Computed values

Formula & Space group & System & experiment & Method & Conduction band minimum below the vacuum level [eV] \\
\hline
ordered Cd0.5Zn0.5GeP2 & I-4 & (001) slab, outermost layer half a layer of P, subsurface ZnGe, from the bulk band edges & - & HSE & 4.03 \\
C12H14O16Zn3 & P-1 & (100) slab, outermost layer ZnO, subsurface H, from the bulk band edges & - & HSE & 1.45 \\
Pt3PdS8 & R-3m & 2D sheet, layer count 1 & - & r2SCAN+D3(BJ) & 5.16 \\
Ni3Fe4(PO4)6 & P-1 & (01-1) slab, outermost layer O (out of NiO2), subsurface NiO (out of NiO2) and PO2, from the bulk band edges & - & r2SCAN+U & 5.48 \\
CdS & P63mc & (10-10) slab, outermost layer half a layer of CdS, subsurface CdS, from the bulk band edges & CdS (wurtzite, P63mc): surface electron affinity 4.73 eV & r2SCAN+rVV10 & 4.84 \\
Ba2AuSb & - & (110)-oriented slab, thickness ≈ 12 Å, indices referred to the ordered cell, Bi substituted for the outermost Sb & - & r²SCAN & 2.48 \\
AgAlTeS & I212121 & (110) slab, outermost layer AgAlTe2, subsurface S, from the bulk band edges & - & HSE & 4.07 \\
Rb3Sb2Br9 & P-3m1 & (10-10) slab, outermost layer half a layer of RbBr, subsurface 2 Br, from the bulk band edges & - & r2SCAN+rVV10 & 3.48 \\